DFT results

## (PH3)(HF)2 [P1]
r2SCAN+D4 results
conventional cell volume: 95.76 Å³
number of atoms in the cell: 8
volume per atom: 11.97 Å³

## WGeSi [I4mm]
DFT (PBEsol) results
conventional cell volume: 84.85 Å³
number of atoms in the cell: 6

## TiVN₂ [R-3m, rhombohedral]
r2SCAN meta-GGA results
conventional cell volume (hexagonal axes): 108.9 Å³
number of atoms in the cell: 12

## PtFeCo₆ [Cmmm, orthorhombic]
HSE03 results
conventional cell volume (Z = 2): 201.9 Å³

## Zr2CO [P4/mmm]
r2SCAN meta-GGA results
conventional cell volume: 50.01 Å³
number of formula units Z: 1

## LaCuOS (lanthanum copper oxysulfide) [P4/nmm, tetragonal]
r2SCAN meta-GGA results
conventional cell volume (Z = 2): 135.2 Å³

## Sc₄AsS₄ [C2/m, monoclinic]
r2SCAN meta-GGA results
conventional cell volume (Z = 2): 367.6 Å³

## Sc₂CdO₄ [R3m, rhombohedral]
r2SCAN+D3(BJ)-ATM results
conventional cell volume (hexagonal axes): 277.2 Å³
number of formula units Z: 3

## CaAu₂GeS₂Se₂ [P2₁2₁2, orthorhombic]
r2SCAN meta-GGA results
conventional cell volume (16 atoms): 398.9 Å³

## ScHfSi [P4/nmm, tetragonal]
r2SCAN meta-GGA results
conventional cell volume: 120.7 Å³
number of atoms in the cell: 6

## Mg₂AsBr [R3m, rhombohedral]
r2SCAN meta-GGA results
conventional cell volume (hexagonal axes): 344.5 Å³
number of formula units Z: 3

## In₃SeS [P2/m, monoclinic]
r2SCAN meta-GGA results
conventional cell volume: 259.8 Å³
number of atoms in the cell: 10

## CoNbF₆ [P-1, triclinic]
r2SCAN+U results
conventional cell volume: 110.6 Å³
number of formula units Z: 1

## AlBP2 [R3m]
DFT-LDA results
conventional cell volume (hexagonal axes, 12 atoms): 187.7 Å³
volume per atom: 15.65 Å³

## CrB-type ZrNi
HSE06 hybrid DFT results
conventional cell volume (8 atoms): 131.5 Å³

## V₂CGe MAX phase
SevenNet-0 (machine-learned potential) results
conventional cell volume (8 atoms): 95.50 Å³
volume per atom: 11.94 Å³